DFT results

With vdW-DF-C09, we obtain for LiNbIrGa in F-43m a cell volume (Z = 4) of 229.1 Å³.
With PBE0, we obtain for Pb4MgS2Se3 in No. 166 a unit-cell volume (hexagonal axes, 30 atoms) of 793.8 Å³.
Calculations on SiGe2N4 in No. 11 with PBE yield a volume of the unit cell (Z = 2) of 167.5 Å³ and a volume per atom of 11.97 Å³.
Calculations on SnGe2 in C2/m with LDA yield a unit cell volume (12 atoms) of 303.8 Å³ and a volume per atom of 25.32 Å³.
Calculations on Al5As4Sb in No. 82 with PET-MAD-S 1.6 (machine-learned potential) yield a volume of the unit cell (20 atoms) of 482.7 Å³.
With PBEsol, we obtain for Au2HgSiSSe3 in No. 8 a volume of the conventional unit cell (Z = 2) of 376.2 Å³.
With PBEsol, we obtain for RhAgCu2 in No. 156 a unit cell volume (4 atoms) of 53.49 Å³.
Calculations on Al2PO5 in P-1 with SevenNet-l3i5+D3(BJ) (machine-learned potential) yield a volume of the unit cell (16 atoms) of 158.3 Å³.
Calculations on RuBe8Sn3Si4P16 in I-4 with r2SCAN yield a unit cell volume (64 atoms) of 1144 Å³.
With N12, we obtain for CsKGe2F6 in No. 6 a unit-cell volume of 209.4 Å³, a number of atoms in the cell of 10 and a volume per atom of 20.94 Å³.
With PBEsol, we obtain for Rb3K2HgSb2 in R-3m a unit cell volume (hexagonal axes) of 981.1 Å³, a number of formula units Z of 3 and a volume per atom of 40.88 Å³.
Calculations on Ru6Cu2IrCo6 in No. 8 with PBEsol (remark: not the ground state) yield a unit cell volume (Z = 2) of 361.8 Å³.
Calculations on Li2CO3 in No. 152 with PBE0 yield a cell volume V (18 atoms) of 175.0 Å³.
Calculations on Li2TeI3Br3 in No. 8 with r2SCAN+D3(BJ) yield a conventional cell volume (18 atoms) of 573.0 Å³.
Calculations on AlHBr4 in No. 15 with r2SCAN+rVV10 yield a cell volume (Z = 4) of 675.6 Å³.
With PBEsol, we obtain for CaTl2Bi2 in Cmcm a unit-cell volume of 587.3 Å³ and a number of atoms in the cell of 20.
With PET-MAD-S 1.6+D3(BJ) (machine-learned potential), we obtain for BiSb3Se2Te4 in Cm a unit cell volume of 628.3 Å³ and a number of formula units Z of 2.
Calculations on cubic perovskite CaTiO3 with PBEsol yield a cell volume V (Z = 1) of 56.54 Å³.
Calculations on RhCd2 in No. 139 with r2SCAN yield a volume of the unit cell of 107.0 Å³ and a number of atoms in the cell of 6.
Calculations on SrTa44B90 in C2/m with r2SCAN yield a cell volume (270 atoms) of 2479 Å³.
With rev-vdW-DF2, we obtain for CdCl2-type NiCl2 a volume of the conventional unit cell (hexagonal axes, 9 atoms) of 174.7 Å³.
With PET-OMat-S (machine-learned potential), we obtain for Ir3Co4Pt in No. 99 a unit cell volume (8 atoms) of 103.2 Å³ and a volume per atom of 12.89 Å³.
Calculations on AgAuBr2 in No. 111 with r2SCAN+rVV10 yield a conventional cell volume (Z = 2) of 215.7 Å³.
With rev-vdW-DF2, we obtain for beta-Pb3P2O8 in R-3m a unit-cell volume (hexagonal axes) of 529.4 Å³ and a number of atoms in the cell of 39.
Calculations on SiGe4C in No. 156 with r2SCAN yield a volume of the unit cell of 112.4 Å³ and a number of formula units Z of 1.
Calculations on Li3Ni4MnO8 in No. 2 with r2SCAN yield a unit cell volume (Z = 1) of 137.9 Å³ and a volume per atom of 8.620 Å³.
With MACE-MPA-0 (machine-learned potential), we obtain for Pt5NiAs in No. 123 a unit cell volume of 109.7 Å³ and a number of atoms in the cell of 7.
Calculations on NiFeF6 in No. 155 with r2SCAN+U yield a conventional cell volume (hexagonal axes, Z = 6) of 560.6 Å³ and a volume per atom of 11.68 Å³.
Calculations on HfTiW6 in No. 65 with MACE-MPA-0 (machine-learned potential) yield a volume of the conventional unit cell of 266.1 Å³, a number of formula units Z of 2 and a volume per atom of 16.63 Å³.
Calculations on Hf3Ni2Ga in P4/mmm with r2SCAN yield a unit-cell volume of 99.36 Å³, a number of atoms in the cell of 6 and a volume per atom of 16.56 Å³.
With r2SCAN, we obtain for Ta2CSe in P4/nmm a unit-cell volume of 127.7 Å³ and a number of formula units Z of 2.
With r2SCAN, we obtain for AcOBr in No. 129 a unit cell volume of 141.0 Å³, a number of formula units Z of 2 and a volume per atom of 23.50 Å³.